Simulation summary

Pd6Ag3Sb (P21/m) was studied in r2SCAN, where its ΔE_f equals -0.2 eV per atom.
Cs4Ca3F10 (I4/mmm) was studied in r2SCAN, where its ΔE_f equals -3.6 eV per atom.
Within r²SCAN+rVV10, tetragonal Mg3P2 (P42/nmc) is found to have a ΔE_f of -0.8 eV per atom. Experiment gives Mg3P2 (Ia-3) a formation enthalpy of -0.9631 eV/atom (298 K, relative to white phosphorus).
tetragonal Ag2Au4La5Y (I4mm) was studied in r²SCAN+SOC, where its ΔE_f equals -0.7 eV per atom.
Within r2SCAN, Ru2Rh4CoCu (C222) (remark: doubtful: it includes the strain energy of another functional's geometry) is found to have a ΔE_f of 0.1 eV per atom.
Bi2Ti2O7 (P41212) was studied in r²SCAN+rVV10, where its ΔE_f equals -2.5 eV per atom.
InUBr5 (C2/c) was studied in r²SCAN+U, where its ΔE_f equals -1.3 eV per atom.
orthorhombic B6LaNi12 (Cmc21) was studied in MS2, where its ΔE_f equals -0.3 eV per atom.
cubic La2SiZn (Fm-3m) was studied in r2SCAN, where its ΔE_f equals -0.5 eV per atom.
orthorhombic perovskite O3ScSm was studied in PBEsol, where its ΔE_f equals -3.6 eV per atom.
tetragonal EuGe2Zn2 (P4/nmm) was studied in r2SCAN, where its ΔE_f equals -0.5 eV per atom.
Within r2SCAN, MgCu2-type CePt2 is found to have a ΔE_f of -1.1 eV per atom.
Within MACE-MPA-0 (machine-learned potential), PbHgTe2 (C2/m) (C2/m order) is found to have a ΔE_f of -0.2 eV per atom.
Within r2SCAN, orthorhombic CeN4Nb2 (Pnma) is found to have a ΔE_f of -1.4 eV per atom.
orthorhombic CuC2O4·3H2O (Pcca) was studied in r²SCAN+U+rVV10, where its ΔE_f equals -1.1 eV per atom.
Within r2SCAN, MgY3S (Pm-3m) is found to have a ΔE_f of -0.9 eV per atom.